We ran r²SCAN+rVV10 with HSE06 band edges on the orthorhombic WP$_2$ (010)/rhombohedral AgScO$_2$ (01-12) contact (remark: this method failed a lab check: a barrier's change between two metals on one substrate) and found that its n-type Schottky barrier is 1.11 eV and its p-type Schottky barrier is 2.41 eV. We ran r²SCAN with HSE06 band edges on ZrN on 4H-SiC(0001) (remark: this method failed its lab check) and found that its n-type Schottky barrier is 1.77 eV and its p-type Schottky barrier is 1.37 eV. We ran r²SCAN+rVV10 with HSE06 band edges on P6/mmm YSi2(10-11) on Pnma Sb2S3(100) (remark: this method failed a lab check: a barrier's change between two metals on one substrate) and found that its n-type Schottky barrier is 0.36 eV and its p-type Schottky barrier is 1.42 eV. We ran r²SCAN+rVV10 with HSE06 band edges on the monoclinic Ta$_6$S (10-1)/tetragonal HfO$_2$ (001) contact (remark: this method failed a lab check: a barrier's change between two metals on one substrate) and found that its n-type Schottky barrier is 1.50 eV and its p-type Schottky barrier is 4.80 eV. We ran r²SCAN+rVV10 with HSE06 band edges on the hexagonal Ti$_5$Si$_3$ (10-10)/tetragonal HgCdTe$_2$ (100) [zincblende (110)] contact, lattice match 2 (remark: this method failed a lab check: a barrier's change between two metals on one substrate) and found that its n-type Schottky barrier is -0.390 eV and its p-type Schottky barrier is 0.823 eV. We ran r²SCAN+rVV10 with HSE06 band edges on the tetragonal In (101)/trigonal CaI$_2$ (0001) contact (remark: this method failed a lab check: a barrier's change between two metals on one substrate) and found that its n-type Schottky barrier is 1.17 eV and its p-type Schottky barrier is 3.11 eV. We ran r²SCAN+rVV10 with HSE06 band edges on Ccce AuSn4(001) on Pbam Ca2SnO4(010) (remark: this method failed a lab check: a barrier's change between two metals on one substrate) and found that its n-type Schottky barrier is 1.60 eV and its p-type Schottky barrier is 2.88 eV. When the hexagonal Be (0001)/tetragonal CuAlSe$_2$ (110) contact is calculated with r²SCAN+rVV10 with HSE06 band edges (remark: this method failed a lab check: a barrier's change between two metals on one substrate), the n-type Schottky barrier is 0.87 eV and the p-type Schottky barrier is 1.44 eV. When the cubic YZn (100)/orthorhombic ZrO$_2$ (100) contact is calculated with r²SCAN+rVV10 with HSE06 band edges (remark: this method failed a lab check: a barrier's change between two metals on one substrate), the n-type Schottky barrier is 0.94 eV and the p-type Schottky barrier is 4.56 eV. When Ta$_5$Si$_3$/Si (111) is calculated with r²SCAN with HSE06 band edges, the n-type Schottky barrier is 0.41 eV and the p-type Schottky barrier is 0.71 eV. We ran r²SCAN+rVV10 with HSE06 band edges on the rhombohedral Zr$_3$O (0001)/rhombohedral Ba$_3$V$_2$O$_8$ (0001) contact (remark: this method failed a lab check: a barrier's change between two metals on one substrate) and found that its n-type Schottky barrier is 0.44 eV and its p-type Schottky barrier is 4.91 eV. When Re(0001) on CeO2(111) (fluorite structure) is calculated with r²SCAN+rVV10 with HSE06 band edges, the n-type Schottky barrier is 0.77 eV. We ran r²SCAN+rVV10 with HSE06 band edges on the cubic TmTl (100)/orthorhombic SiS$_2$ (010) contact (remark: this method failed a lab check: a barrier's change between two metals on one substrate; 4f levels left out) and found that its n-type Schottky barrier is 1.65 eV and its p-type Schottky barrier is 2.22 eV. We ran r²SCAN+rVV10 with HSE06 band edges on the cubic ScSb (100)/hexagonal YInO$_3$ (10-10) contact (remark: this method failed a lab check: a barrier's change between two metals on one substrate) and found that its n-type Schottky barrier is 0.70 eV and its p-type Schottky barrier is 2.87 eV. We ran r²SCAN+rVV10 with HSE06 band edges on the cubic CoGa (110)/tetragonal LaCuOSe (100) contact (remark: this method failed a lab check: a barrier's change between two metals on one substrate) and found that its n-type Schottky barrier is 1.22 eV and its p-type Schottky barrier is 1.41 eV. When I4/mmm In(101) on F-43m ZnSe(110) is calculated with r²SCAN+rVV10 with HSE06 band edges (remark: this method failed a lab check: a barrier's change between two metals on one substrate), the n-type Schottky barrier is 0.99 eV and the p-type Schottky barrier is 1.35 eV. When In on ZnSe is measured, the Schottky barrier for electrons is 0.91 eV (300 K, n-type, highest reported value).